orthorhombic Fe1 Li1 N2 Na2 (Ibam) by r²SCAN+rVV10 → energy above the convex hull 53 meV atom⁻¹, atomization energy per atom 3.32 eV atom⁻¹, D(E_F) 0.31 per eV per atom, Sommerfeld parameter γ from the bare DOS at E_F 4.38 mJ/(mol K²), D_calc 2.40 g/cm³
orthorhombic Ga2 Sr3 Zn9 (Immm) by DFT-r2SCAN → energy above the convex hull 94 meV atom⁻¹, atomization energy per atom 1.98 eV atom⁻¹, D(E_F) 0.40 per eV per atom, Sommerfeld parameter γ from the bare DOS at E_F 13.3 mJ/(mol K²), D_calc 5.86 g/cm³
cubic Ba4 Bi3 Cu1 O12 (Im-3m) by DFT-r2SCAN → energy above the convex hull 18 meV atom⁻¹, atomization energy per atom 4.54 eV atom⁻¹, D(E_F) 0.13 per eV per atom, Sommerfeld parameter γ from the bare DOS at E_F 6.0 mJ/(mol K²), D_calc 7.79 g/cm³, formation energy per atom including spin-orbit coupling -1.817 eV atom⁻¹
orthorhombic Al1 Ge3 Sr4 (Pmm2) by DFT-r2SCAN → energy above the convex hull 25 meV atom⁻¹, atomization energy per atom 3.43 eV atom⁻¹, D(E_F) 0.26 per eV per atom, Sommerfeld parameter γ from the bare DOS at E_F 4.88 mJ/(mol K²), D_calc 4.14 g/cm³
rhombohedral Co4 Ga3 Nb1 (R-3m) by DFT-r2SCAN → energy above the convex hull 44 meV atom⁻¹, atomization energy per atom 4.45 eV atom⁻¹, D(E_F) 0.38 per eV per atom, Sommerfeld parameter γ from the bare DOS at E_F 7.12 mJ/(mol K²), D_calc 9.03 g/cm³
orthorhombic As4 Sc5 Te1 (Immm) by DFT-r2SCAN → energy above the convex hull 31 meV atom⁻¹, atomization energy per atom 4.94 eV atom⁻¹, D(E_F) 0.21 per eV per atom, Sommerfeld parameter γ from the bare DOS at E_F 5.0 mJ/(mol K²), D_calc 5.04 g/cm³, formation energy per atom including spin-orbit coupling -1.551 eV atom⁻¹
Y2Rh5P2 (P4/mmm) by DFT-r2SCAN → energy above the convex hull 12 meV atom⁻¹, atomization energy per atom 5.76 eV atom⁻¹, D(E_F) 0.36 per eV per atom, Sommerfeld parameter γ from the bare DOS at E_F 7.65 mJ/(mol K²), D_calc 8.68 g/cm³
monoclinic Np1 O8 P2 Yb1 (C2) by DFT-r2SCAN → energy above the convex hull 26 meV atom⁻¹, atomization energy per atom 6.07 eV atom⁻¹, D(E_F) 0.88 per eV per atom, Sommerfeld parameter γ from the bare DOS at E_F 25.0 mJ/(mol K²), D_calc 6.68 g/cm³